Formula  Symmetry  System  Functional  Result  experiment
GeAsSe  Pnna  As vacancy  DD-RSH-CAM  trap level E_t − E_v (−/0) 1.14 eV; trap depth E_c − E_t (−/0) 1.42 eV; trap level E_t − E_v (2−/−) 2.29 eV; trap depth E_c − E_t (2−/−) 0.27 eV; trap level E_t − E_v (3−/2−) 2.42 eV; trap depth E_c − E_t (3−/2−) 0.14 eV  -
marcasite-type iron diselenide  -  substitutional Sb on the Se site, optimal growth conditions for forming the defect  r²SCAN with HSE06 band edges  energy of formation for net charge -1 with the electron chemical potential at the VBM 2.44 eV  -
Mg₄NiRh₆As₆  No. 119  -  r2SCAN  bulk elastic modulus 146 GPa  -
Cr₃Ge  No. 225  +0.5% equibiaxial strain in (111)  LDA  magnetic moment per atom 0.00 Bohr magnetons per atom  -
SrCu₂SiS₄  No. 121  (001) plane strained biaxially by +3.6%, remaining dimensions unchanged  HSE06  calculated E_g 2.24 eV  unstrained SrCu2SiS4 (trigonal): band gap 3.4 eV
Ba₂LaO₃F  No. 129  -  HSE06  calculated E_g 3.92 eV  -
NaBiO₂  No. 13  -  r2SCAN  average Bader volume of Na 8.7 Å³; average Bader volume of Bi 20.7 Å³; average Bader volume of O 16.5 Å³  -
NbZn2Al  P4/mmm  -  RPA on RPBE's orbitals, for r²SCAN's lowest face  E_surf (RPA) 2.04 J m⁻²  -